Computed values

We ran r2SCAN+rVV10 with HSE06 band edges on P42/mnm CoGa3(111) on F-43m ZnTe(111)B, fit 3 (remark: this method failed a lab check: a barrier's change between two metals on one substrate) and found that its ΦBn is 1.19 eV and its ΦBp is 0.842 eV.
We ran r2SCAN with HSE06 band edges on ScGa3 on top of AlGaN2 (000-1) (remark: this method failed its lab check) and found that its ΦBn is 1.87 eV and its ΦBp is 2.31 eV.
When a fcc aluminum (110) contact to cubic lithium sulfide (110), lattice match 4 is calculated with r2SCAN+rVV10 with HSE06 band edges (remark: this method failed a lab check: a barrier's change between two metals on one substrate), the ΦBn is 1.16 eV and the ΦBp is 3.16 eV.
When a film of molybdenum (110) on strontium hafnate (001) (orthorhombic perovskite structure) is calculated with r2SCAN+rVV10 with HSE06 band edges, the ΦBn is 1.42 eV.
When Cmcm BaPd(111) on Pbcn MgNb2O6(100) is calculated with r2SCAN+rVV10 with HSE06 band edges (remark: this method failed a lab check: a barrier's change between two metals on one substrate), the ΦBn is 0.45 eV and the ΦBp is 4.73 eV.
When a cubic iridium (110) contact to rhombohedral copper aluminum oxide (01-12) is calculated with r2SCAN+rVV10 with HSE06 band edges (remark: this method failed a lab check: a barrier's change between two metals on one substrate), the ΦBn is 1.58 eV and the ΦBp is 1.92 eV.